Calculated properties

With vdW-DF-cx, we obtain for cadmium selenide (CdSe) (P42/mnm) a unit cell volume of 242.6 Å³ and a number of formula units Z of 4.